DFT results

1. Mn5 O13 Sr5 (P4/m, tetragonal), neutral Mn vacancy (V<sub>Mn</sub>), 4k position, fractional coordinates 0.1, 0.69, 0.5, Mn-rich chemical potentials: r2SCAN+U ΔM<sub>net</sub> 3 μ_B
2. Fe3 H6 Na1 O14 S2 (C2, monoclinic), neutral Na vacancy (V<sub>Na</sub>), in the sodium-rich limit: r2SCAN+U ΔM<sub>net</sub> 1 μ_B